| formula | symmetry | theory | cell volume V (Z = 2) [Å³] | volume per atom [Å³] |
|---|---|---|---|---|
| Rb2SrBr4 | Pbam | DFT-r2SCAN | 557.2 | 39.80 |